First-principles data

Q: What does r²SCAN give for Ba4Ca8AlPb3 in Cm?
A: The cell volume V (32 atoms) is 1293 Å³.

Task: estimate the r²SCAN result for Zr3Au4Sn4 in P-43m.
Answer: volume of the conventional unit cell (Z = 1) 267.1 Å³

Task: estimate the PBEsol+D3(BJ) result for RbO2Cl in Cmcm.
Answer: unit cell volume (16 atoms) 300.8 Å³

Q: What does GGA-PBEsol give for Nb2As3 in C2/m?
A: The volume of the conventional unit cell is 371.4 Å³ and the number of formula units Z is 4.

Q: What does r²SCAN give for YBeB2 in P6_3/mmc?
A: The volume of the conventional unit cell (16 atoms) is 193.8 Å³.

Task: estimate the r²SCAN result for RbLaSTe in R3m.
Answer: volume of the conventional unit cell (hexagonal axes, Z = 3) 428.6 Å³

Q: What does rev-vdW-DF2 give for Rb2PtBr4 in P4/mmm?
A: The unit cell volume is 253.5 Å³, the number of atoms in the cell is 7 and the volume per atom is 36.22 Å³.

Q: What does GGA-PBEsol give for V2B3 in Cmcm?
A: The unit cell volume (Z = 4) is 163.8 Å³ and the volume per atom is 8.189 Å³.

Q: What does EAM (force field) give for NiCuAl3 in P3m1?
A: The volume of the conventional unit cell is 79.30 Å³, the number of formula units Z is 1 and the volume per atom is 15.86 Å³.

Q: What does GGA-PBEsol give for LaYO3 in P2/m?
A: The unit cell volume is 146.9 Å³ and the number of formula units Z is 2.

Q: What does LAK give for LuTaO4 in Cmmm?
A: The unit-cell volume is 157.0 Å³ and the number of atoms in the cell is 12.

Q: What does PET-OMAD-S (machine-learned potential) give for Cu2ZrP2 in P-3m1?
A: The unit-cell volume (5 atoms) is 75.07 Å³.

Q: What does MACE-MPA-0 (machine-learned potential) give for RbOsF6 in R-3m?
A: The unit cell volume (hexagonal axes, Z = 3) is 442.1 Å³.

Q: What does MACE-MPA-0 (machine-learned potential) give for Ta2Mn3Be in R-3m?
A: The volume of the conventional unit cell (hexagonal axes) is 226.8 Å³ and the number of atoms in the cell is 18.

Task: estimate the HSE06 result for Na2SiO3 in Cmc2_1.
Answer: cell volume V 308.9 Å³, number of atoms in the cell 24 and volume per atom 12.87 Å³

Q: What does PBE+SOC give for SiGe in P6_3/mmc?
A: The cell volume V (4 atoms) is 73.94 Å³.

Q: What does GFN1-xTB (tight binding) give for Ga5P3As2 in I-4m2?
A: The unit cell volume is 460.8 Å³, the number of atoms in the cell is 20 and the volume per atom is 23.04 Å³.

Q: What does r²SCAN give for cubic perovskite RbMgF3?
A: The unit cell volume (Z = 1) is 66.95 Å³.

Task: estimate the PET-MAD-S 1.6 (machine-learned potential) result for Cd4SSe2Te in I-4m2.
Answer: unit cell volume (16 atoms) 378.1 Å³

Task: estimate the GGA-PBEsol result for MoC in P6_3/mmc.
Answer: unit cell volume 40.93 Å³, number of atoms in the cell 4 and volume per atom 10.23 Å³

Task: estimate the r²SCAN result for RbAlSn in P4/nmm.
Answer: volume of the conventional unit cell 193.8 Å³ and number of atoms in the cell 6

Q: What does vdW-DF3-opt1 give for Ga2AlBN4 in P3m1?
A: The unit cell volume (Z = 1) is 79.07 Å³.

Q: What does LDA give for Sr3ZnFe2O6 in P4/mmm?
A: The unit cell volume is 149.5 Å³ and the number of formula units Z is 1.

Task: estimate the r2SCAN+rVV10 result for RbAgS in P63/mmc.
Answer: unit cell volume 157.7 Å³ and number of atoms in the cell 6

Task: estimate the r²SCAN result for NbTi3Sb2P2 in P3m1.
Answer: volume of the unit cell (8 atoms) 145.5 Å³

Task: estimate the LDA result for santarosaite (CuB2O4).
Answer: conventional cell volume (Z = 12) 718.2 Å³

Q: What does PET-OMAD-S (machine-learned potential) give for Si6CGe5 in C2?
A: The conventional cell volume (Z = 2) is 451.8 Å³ and the volume per atom is 18.83 Å³.

Task: estimate the PET-MAD-S 1.6 (machine-learned potential) result for WMoO6 in P4/mmm.
Answer: unit-cell volume 109.2 Å³ and number of atoms in the cell 8

Q: What does PET-OMat-S+D3(BJ) (machine-learned potential) give for 2H-ScCuO2 in P6_3/mmc?
A: The volume of the conventional unit cell is 101.9 Å³ and the number of formula units Z is 2.

Task: estimate the r²SCAN result for ThZr3O8 in P-42m.
Answer: unit cell volume (12 atoms) 147.5 Å³

Q: What does PET-OMat-S (machine-learned potential) give for CoNiCu2 in R3m?
A: The unit cell volume (hexagonal axes) is 135.4 Å³ and the number of atoms in the cell is 12.

Task: estimate the r2SCAN+rVV10 result for RbGeSbS4 in P21/c.
Answer: unit cell volume 768.0 Å³ and number of formula units Z 4